With r2SCAN with HSE06 band edges, we obtain for a Fe interstitial in trigonal YOF (optimal growth conditions for forming the defect) (remark: further charges may be stable) a formation energy with Fermi level at valence band top (charge +4) of -5.09 eV, a formation energy with Fermi level at valence band top (charge +3) of -4.12 eV, a formation energy with Fermi level at valence band top (charge +2) of -2.53 eV, a formation energy with Fermi level at valence band top (charge +1) of 0.14 eV and a formation energy with Fermi level at valence band top (charge 0) of 5.59 eV. With r2SCAN with HSE06 band edges, we obtain for a H interstitial in cubic ZnSe (optimal growth conditions for forming the defect) a formation energy with Fermi level at valence band top (charge +1) of 0.84 eV and a formation energy with Fermi level at valence band top (charge -1) of 4.11 eV. With r2SCAN with HSE06 band edges, we obtain for Cl on O's site in GeSiO4 in P3121 (site 6c at 0.13 0.72 0.79, in the growth that favours it most) a formation energy with Fermi level at valence band top (charge +1) of -1.64 eV, a formation energy with Fermi level at valence band top (charge 0) of 3.00 eV and a formation energy with Fermi level at valence band top (charge -1) of 7.89 eV. Calculations on a Li interstitial in RbIO$_4$ in I4$_1$/a (chemical potentials set by the host's decomposition products) with r2SCAN with HSE06 band edges (remark: further charges may be stable) yield a formation energy with Fermi level at valence band top (charge +1) of -2.03 eV and a formation energy with Fermi level at valence band top (charge -1) of 6.20 eV. With r2SCAN+rVV10 with HSE06 band edges, we obtain for In vacancy in wurtzite InP in P63mc (in the growth that favours it most) a formation energy with Fermi level at valence band top (charge +1) of 2.17 eV, a formation energy with Fermi level at valence band top (charge 0) of 3.09 eV, a formation energy with Fermi level at valence band top (charge -2) of 5.26 eV and a formation energy with Fermi level at valence band top (charge -3) of 6.04 eV. With r2SCAN with HSE06 band edges, we obtain for Be-site Mn in Be$_2$PN$_3$ in Cmc2$_1$ (optimal growth conditions for forming the defect) a formation energy with Fermi level at valence band top (charge 0) of 2.01 eV, a formation energy with Fermi level at valence band top (charge -1) of 7.32 eV, a formation energy with Fermi level at valence band top (charge -2) of 13.08 eV and a formation energy with Fermi level at valence band top (charge -3) of 19.23 eV. With r2SCAN+rVV10 with HSE06 band edges, we obtain for F on Te's site in Ba2OTe in P4/nmm (in the growth that favours it most) a formation energy with Fermi level at valence band top (charge +1) of -1.42 eV, a formation energy with Fermi level at valence band top (charge 0) of 0.93 eV and a formation energy with Fermi level at valence band top (charge -1) of 3.84 eV. With r2SCAN with HSE06 band edges, we obtain for a S-site vacancy in PrHo$_3$S$_6$ in P2$_1$/m (Wyckoff site 2e at 0.48, 0.25, 0.11, growth conditions giving the lowest defect formation energy) (remark: further charges may be stable) a formation energy with Fermi level at valence band top (charge +2) of -1.72 eV, a formation energy with Fermi level at valence band top (charge +1) of -0.09 eV and a formation energy with Fermi level at valence band top (charge 0) of 1.66 eV.